Calculated properties

At the DFT (PBEsol) level, Ti2TaRuO8 in Immm shows a volume of the unit cell of 257.4 Å³ and a number of atoms in the cell of 24.